DFT results

Formula	Symmetry	Theory	Remark	Result
ordered Sn₀.₂Si₀.₈C	P3m1	GGA-PBE	-	unit-cell volume (10 atoms) 116.6 Å³; volume per atom 11.66 Å³
ordered Mg₀.₅Cd₀.₅GeN₂	Pc	HSE06+D3	-	unit-cell volume (16 atoms) 193.6 Å³
Ti₂ZrPb₃O₉	Cmm2	MACE-MPA-0 (machine-learned potential)	-	unit-cell volume (30 atoms) 444.3 Å³; volume per atom 14.81 Å³
Zn3Al2S5Se	R3	GGA-PBEsol	-	unit-cell volume (hexagonal axes) 685.3 Å³; number of formula units Z 3
MoSrSiO₆	P1	r²SCAN	-	unit-cell volume (Z = 8) 1008 Å³; volume per atom 14.00 Å³
SrNa₂GeS₄	R3c	r²SCAN	-	unit-cell volume (hexagonal axes) 3372 Å³; number of formula units Z 18; volume per atom 23.42 Å³
YbCs₂Cl₄	I4/mmm	MACE-MPA-0 (machine-learned potential)	-	unit-cell volume (Z = 2) 514.8 Å³
RbCO	Fmmm	HSE06	-	unit-cell volume 455.6 Å³; number of atoms in the cell 24
gallium mononitride	P6₃/mmc	PET-MAD-S 1.6 (machine-learned potential)	-	unit-cell volume (Z = 2) 38.61 Å³
cobalt phosphoselenide	P2₁3	HSEsol+SOC	-	unit-cell volume (12 atoms) 167.1 Å³
CrPdPt2	P4/mmm	GGA-PBEsol	-	unit-cell volume 57.03 Å³; number of formula units Z 1
AlAgSiSe₄	I4̄	vdW-DF3-opt1	-	unit-cell volume 335.3 Å³; number of formula units Z 2
AlZn₁₆Ca₂	R3m	r²SCAN	-	unit-cell volume (hexagonal axes, 57 atoms) 904.6 Å³; volume per atom 15.87 Å³
sodium iodide	Cmmm	r2SCAN+D4	doubtful: it relaxed to a cell whose proportions differ from the given one's by over 8%	unit-cell volume 142.7 Å³; number of formula units Z 2; volume per atom 35.66 Å³
SnMg₃₁O₃₂	Pm3̄m	r²SCAN	-	unit-cell volume 609.3 Å³; number of atoms in the cell 64
Ta₂Ir₂Sr₃KO₁₂	P4₂/n	GGA-PBEsol	-	unit-cell volume (Z = 2) 495.6 Å³